DFT results

We ran r2SCAN on LaAgMo$_{2}$O$_{8}$ (P-3m1) and found that its field gradient Vzz (Ag) is -1.87 ×10²¹ V/m², its field gradient's asymmetry (Ag) is 0.00, its field gradient Vzz (La) is -14.5 ×10²¹ V/m², its field gradient's asymmetry (La) is 0.00, its quadrupole coupling size (La) is 72.0 MHz and its highest NQR line (La) is 15.4 MHz.
When FeRh$_{2}$Pt$_{9}$ (P4/mmm) is calculated with r2SCAN, the field gradient Vzz (Fe) is -0.42 ×10²¹ V/m² and the field gradient's asymmetry (Fe) is 0.00.
When MnInAlF$_{6}$ (P312) is calculated with r2SCAN+U, the field gradient Vzz (Mn) is 3.41 ×10²¹ V/m², the field gradient's asymmetry (Mn) is 0.00, the quadrupole coupling size (Mn) is 27.2 MHz, the highest NQR line (Mn) is 8.16 MHz, the field gradient Vzz (In) is -2.38 ×10²¹ V/m² and the field gradient's asymmetry (In) is 0.00.
We ran r2SCAN on SrAu$_{3}$Ge$_{3}$ (P2$_{1}$/m) and found that its field gradient Vzz (Sr) is 1.14 ×10²¹ V/m², its field gradient's asymmetry (Sr) is 0.52, its quadrupole coupling size (Sr) is 8.41 MHz and its highest NQR line (Sr) is 1.37 MHz.